crystal; space group; case; functional; remark; enthalpy of formation [eV per atom]
BaNiS2; Cmcm; -; r²SCAN; -; -1.43
Mg4N12P6S; I-43m; -; MACE-MPA-0 (machine-learned potential); -; -0.92
MoS8WZn2; P2; -; SCAN+rVV10; -; -0.48
Ir2NbO8V; Cmm2; -; r²SCAN; -; -1.91
YxCa1−xPtGe2 (x = 0.75); Immm; random solid solution; r²SCAN; -; -0.90
Au2S4W; I-42m; -; LDA; -; -0.30
CoFe7; Fm-3m; -; GGA-PBEsol; doubtful; 0.06
CrNiSi2; P21; -; r²SCAN; -; -0.31
Br3ClCsInRb2; Pm; -; LDA; -; -1.96
MoAlB4; P6/mmm; -; HSE; doubtful: it includes the strain energy of another functional's geometry; -0.18
half-Heusler BiDyPd; -; -; r²SCAN; -; -1.07
spinel LiO4Ti2; Fd-3m; -; optB88-vdW; -; -3.13
NiIr2Pt; P4mm; -; r²SCAN; -; 0.00
Ca24O36Ru5W; P-1; -; r²SCAN; -; -2.73
AgCu7; P4/mmm; -; r²SCAN; -; 0.06
Ge3Mg3Pd2Ru; P-62m; -; HSE; doubtful: it includes the strain energy of another functional's geometry; -0.55